Computed values

According to r²SCAN, LaIr₃Pd₂ in P6/mmm has a G of 81.1 GPa, a Young's modulus of elasticity of 215 GPa, a Poisson's ratio (μ) of 0.33, a theoretical density of 14.4 g/cm³, a K of 206 GPa and a universal anisotropy of 0.21.